Calculated properties

PET-OMat-S (machine-learned potential) run on CsFe2P2 (I4/mmm, tetragonal) finished: volume of the conventional unit cell = 206.8 Å³, number of atoms in the cell = 10, volume per atom = 20.68 Å³
PBE run on Ag3ScF2Cl4 (I4/mmm, tetragonal) finished: unit-cell volume (Z = 2) = 579.4 Å³
PBEsol run on Cu2CdSiSe2Te2 (C2, monoclinic) finished: unit cell volume = 392.0 Å³, number of formula units Z = 2
r²SCAN run on Sr2Ge5S12 (P1) finished: volume of the conventional unit cell = 493.8 Å³, number of atoms in the cell = 19, volume per atom = 25.99 Å³
PBEsol run on Ti2RhNi (P4/mmm, tetragonal) finished: cell volume (4 atoms) = 55.04 Å³
r²SCAN run on MnRh2Al (Fm-3m, cubic) finished: volume of the unit cell (Z = 4) = 217.0 Å³
r²SCAN run on LiZr3N4 (Pm-3m, cubic) finished: unit cell volume = 91.68 Å³, number of atoms in the cell = 8, volume per atom = 11.46 Å³
r²SCAN+U run on NaCaCo2F7 (Imma, orthorhombic) finished: unit cell volume = 555.7 Å³, number of formula units Z = 4
r²SCAN+rVV10 run on NaAgGeBr4 (Imma, orthorhombic) finished: volume of the conventional unit cell (28 atoms) = 808.1 Å³
rev-vdW-DF2 run on Sn2Pb2SeTe3 (Pm, monoclinic) finished: cell volume V (8 atoms) = 257.2 Å³
HSE06 run on Nb5Mo3 (Cmmm, orthorhombic) finished: conventional cell volume (16 atoms) = 267.9 Å³, volume per atom = 16.74 Å³
r²SCAN run on ScPtAl4Ge2 (R-3m, rhombohedral) finished: volume of the unit cell (hexagonal axes) = 445.2 Å³, number of atoms in the cell = 24, volume per atom = 18.55 Å³
r²SCAN+rVV10 run on Rb2Hg3Sn2S8 (P2_1/c, monoclinic) finished: unit cell volume = 879.3 Å³, number of formula units Z = 2, volume per atom = 29.31 Å³
r²SCAN run on Y2Cr2C3 (C2/m, monoclinic) finished: unit-cell volume (Z = 2) = 188.9 Å³
PBE run on ZnGeTi2O6 (R3, rhombohedral) finished: unit cell volume (hexagonal axes, Z = 3) = 341.2 Å³, volume per atom = 11.37 Å³
r²SCAN run on C15 Au2Pb finished: conventional cell volume = 520.3 Å³, number of atoms in the cell = 24